Calculated properties

compound; space group; theory; remark; result
rhombohedral Ni4Ga3Si; R3; DFT (r2SCAN); -; "unit-cell volume (hexagonal axes) 286.1 Å³; number of atoms in the cell 24"
CuPt-type InGaP2; -; DFT (PBEsol); -; "unit-cell volume (hexagonal axes) 272.4 Å³; number of formula units Z 3"
Ti2NbZn; Fm-3m; PET-OMat-S (machine-learned potential); -; "unit-cell volume 264.2 Å³; number of atoms in the cell 16"
orthorhombic Zn3Ag; Cmmm; DFT (LDA); -; unit-cell volume (Z = 2) 112.7 Å³
TiV2Ir5; Ibam; DFT (PBE); -; "unit-cell volume (32 atoms) 460.5 Å³; volume per atom 14.39 Å³"
trigonal WMo2S2Se2Te2; P3m1; r2SCAN+rVV10; -; "unit-cell volume 393.7 Å³; number of atoms in the cell 18"
trigonal ZnScNb2N5; P3m1; DFT (r2SCAN); -; "unit-cell volume (63 atoms) 746.5 Å³; volume per atom 11.85 Å³"
tetragonal BeZnTe2; P-4m2; DFT (PBEsol); -; unit-cell volume (Z = 1) 99.49 Å³
triclinic MgZnCdO3; P1; WC; -; "unit-cell volume (12 atoms) 159.1 Å³; volume per atom 13.26 Å³"
trigonal SnGeTe3; P-31m; r2SCAN+rVV10; -; unit-cell volume (Z = 2) 319.5 Å³
trigonal Cs2NaBiBr6; P-3m1; r2SCAN+rVV10; -; "unit-cell volume 358.1 Å³; number of formula units Z 1"
cubic Cu2In3Sn; Pn-3m; DFT (r2SCAN); -; unit-cell volume (Z = 2) 252.8 Å³
NbSTe; P-6m2; PBE+D3(BJ); -; unit-cell volume (6 atoms) 128.8 Å³
tetragonal AgCr2BiCl8; I422; DFT (r2SCAN); not the ground state; unit-cell volume (24 atoms) 566.6 Å³
monoclinic Pb2VO2(SeO3)2Cl; P21; PBE0; -; "unit-cell volume 457.0 Å³; number of formula units Z 2"
ZrSi; I41/amd; DFT (r2SCAN); -; unit-cell volume (16 atoms) 282.1 Å³